* Hf3Fe in Pm-3n, #223: PBEsol+SOC (remark: not the ground state) net magnetic moment 0.29 μB/atom
* La4Pd3Sn in Pmm2: r²SCAN+rVV10 net magnetic moment 0.00 μB/atom
* BaScV2O8 in P-3m1, #164: r2SCAN meta-GGA net magnetic moment 0.08 μB/atom
* Ti5CrN6(010) slab in C2/m, #12, 4.4 Å film: DFT (PBEsol) (remark: not the ground state) net magnetic moment 0.15 μB/atom
* nickel monophosphide (NiP) in Cmc2_1, #36: r2SCAN meta-GGA net magnetic moment 0.00 μB/atom
* BaCrS2 in P4/nmm, (100) surface, 11.4 Å film: r²SCAN+rVV10 net magnetic moment 1.00 μB/atom
* α-oxygen in C2/m, #12, at 4.5 GPa: MN15-L net magnetic moment 1.00 μB/atom
* DyPdCd2 in Cmcm, #63: r2SCAN meta-GGA (remark: 4f moments left out) net magnetic moment 0.00 μB/atom
* Y2ZnGa2 in C2/m, #12: r2SCAN meta-GGA net magnetic moment 0.11 μB/atom
* Cd2In2O5 in R3m, #160: r2SCAN meta-GGA net magnetic moment 0.00 μB/atom
* NbVO4F2 in P31: r²SCAN+rVV10 net magnetic moment 0.00 μB/atom
* CeGdCu2O2S2 in P4mm, #99: r2SCAN meta-GGA net magnetic moment 0.75 μB/atom